compound  symmetry  method  result
tetragonal ordered AlSb0.25As0.75  No. 121  r2SCAN+rVV10  volume of the unit cell 387.5 Å³; number of atoms in the cell 16
monoclinic MgSiSb2  No. 8  LDA  unit cell volume 475.5 Å³; number of formula units Z 4
Sr2AlO3H  I4mm  r²SCAN  unit cell volume 181.0 Å³; number of formula units Z 2
rock-salt lanthanum nitride  No. 225  GGA-PBEsol  unit cell volume (8 atoms) 144.5 Å³
Ni7Zn6Ge2  Fd-3m  r²SCAN  unit cell volume (Z = 8) 1468 Å³
hexagonal lead telluride  No. 194  r2SCAN+rVV10  conventional cell volume (4 atoms) 138.8 Å³
monoclinic RuNa5O4  No. 12  SevenNet-0 (machine-learned potential)  unit-cell volume 298.4 Å³; number of formula units Z 2; volume per atom 14.92 Å³
TiO2  P42/nmc  LDA  cell volume V (Z = 2) 55.96 Å³; volume per atom 9.326 Å³
orthorhombic TiSi3O8  No. 21  PET-OMat-S (machine-learned potential)  unit cell volume (Z = 2) 229.0 Å³
triclinic Hg4Cd2Se3S3  No. 1  Stillinger-Weber (force field)  cell volume V 317.5 Å³; number of formula units Z 1; volume per atom 26.45 Å³
rhombohedral lithium bismuthate  No. 148  GGA-PBEsol  unit cell volume (hexagonal axes, 30 atoms) 373.6 Å³
LiNiCl4  P-1  r2SCAN+U+rVV10  volume of the conventional unit cell (Z = 1) 118.0 Å³
WMoIrRu  Pmmm  r2SCAN+SOC  volume of the conventional unit cell 58.91 Å³; number of formula units Z 1
wurtzite-derived zinc silicon nitride  -  GGA-PBEsol  unit-cell volume (Z = 4) 164.1 Å³
Mo4GaTe4Se4  F-43m  PET-OMat-S (machine-learned potential)  conventional cell volume (Z = 4) 1235 Å³; volume per atom 23.75 Å³
tetragonal In2Zn2LuY3  No. 115  PET-OMat-S (machine-learned potential)  conventional cell volume (Z = 1) 195.7 Å³